Computed values

r2SCAN+rVV10 run on Sr4AlSb4 (P42/nmc), 121Sb Mössbauer spectrum finished: isomer shift against InSb (Sb) = 0.94 mm/s, quadrupole coupling (Sb) = -6.10 mm/s, field gradient Vzz (Sb) = 13.9 ×10²¹ V/m², field gradient's asymmetry (Sb) = 0.34
r2SCAN+U run on monoclinic SnMoF₅ (#15) (remark: has imaginary modes; without LO-TO splitting) finished: highest zone-center phonon = 567 cm-1
DFT (PBEsol) run on orthorhombic SnGeO₄ (#65) finished: volume = 10.8 Å³/atom
r2SCAN meta-GGA run on Cd3Pd (I4/mmm) finished: density of states within about 0.2 eV of the Fermi level = 0.295 states/eV per atom, mean Fermi velocity = 10.69 10⁵ m/s, Drude plasma energy (mean over directions) = 7.598 eV, Drude plasma energy (in the basal plane) = 8.079 eV, Drude plasma energy (along c) = 6.531 eV, resistivity times mean free path, ρλ (mean over directions) = 10.34 10⁻¹⁶ Ω m²